First-principles data

We ran r²SCAN+rVV10 on C9H10NO12Pr [P-1] (remark: 4f levels left out) and found that its formation energy relative to the convex hull is 105 meV atom⁻¹ and its density is 2.50 g/cm³.

We ran HSE06 + spin-orbit coupling on electrons in AgGa5Te8 [C2] and found that its largest ratio of power factor to scattering time at 300 K with a thermopower of at least 100 μV/K in magnitude is 2.2 ×10¹⁰ W/(m K² s) and its largest ratio of power factor to scattering time at 600 K with a thermopower of at least 100 μV/K in magnitude is 9.6 ×10¹⁰ W/(m K² s).

We ran DFT-r2SCAN on RhZn5 [No. 65] and found that its electronic DOS at the Fermi energy is 0.28 per eV per atom.

We ran WC on CsLi2SbBr6 [No. 148] and found that its harmonic average of the effective mass of holes over crystal directions is 2.635 m_0.

We ran DFT-r2SCAN on Sc3Ni4B4C3 [I4/mmm] and found that its bare intraband plasma frequency ħω_p is 2.77 eV, its smallest eigenvalue of the unscreened plasma frequency tensor is 2.35 eV, its lowest volume plasmon energy Ep is 13.03 eV, its percentage of solar radiation absorbed by an opaque slab is 47 %, its daylight transmittance of a 10 nm film is 24 % and its width of the hyperbolic region is 0.00 eV.

When C3H11Br3InNSi [P21/c] is calculated with r²SCAN+rVV10 shifted to the HSE06 gap, the absorption threshold for vertical transitions at α = 1 μm⁻¹ is 4.75 eV, the calculated E_onset − Eg is 0.03 eV, the absorption threshold for vertical transitions at α = 10 μm⁻¹ is 5.22 eV, the 589 nm absorption coefficient due to k-conserving transitions is 0.00 per μm and the ideal solar cell efficiency η (thickness L = 0.5 μm, direct absorption) is 0.0 %.

We ran DFT-r2SCAN on MoP [P-6m2] (+1.5% shear strain between [11-20] and [1-100]) and found that its lowest zone-center optical phonon frequency (negative if imaginary) is 397.2 cm⁻¹, its electron-phonon coupling strength λ is 0.282 and its mean free path of electrons at 300 K is 10.58 nm.

When OsOCl3 [No. 136] is calculated with r²SCAN+rVV10, the largest magnetic moment from the spin density integrated over an atomic sphere is 0.82 Bohr magnetons and the relative energy of the lowest-lying non-altermagnetic spin structure (lowest altermagnet taken as zero) is -49 meV per magnetic atom.

When the MnPt2Se6 (201) surface [No. 12] is calculated with DFT-r2SCAN, the electron work function is 5.44 eV.

We ran DFT-r2SCAN on W3Si5B [Cmcm] and found that its bulk modulus B is 248 GPa.

When YLaPdCu [No. 216] is calculated with DFT-PBEsol, the bulk modulus B is 78 GPa.

When γ-TiCu [P4/nmm] (-1.5% biaxial strain in the (110) plane) is calculated with DFT-PBEsol, the lowest zone-center optical phonon frequency (negative if imaginary) is 177.1 cm⁻¹.

We ran r²SCAN+rVV10 on SnBiSb2 [No. 160] and found that its enthalpy of formation is 0.01 eV/atom.

When Pu2Br3Cl [C2/m] is calculated with r²SCAN+rVV10, the N(EF) with SOC is 0.56 per eV per atom.

We ran DFT-r2SCAN on Na2HoBiS4 [No. 10] (remark: 4f levels left out) and found that its calculated direct gap Eg^dir is 2.58 eV.

We ran r²SCAN+rVV10 on Na3SrEu2Sb3 [No. 38] and found that its size of the Eu NMR quadrupolar coupling CQ is 223 MHz and its highest Eu NQR frequency is 66.9 MHz.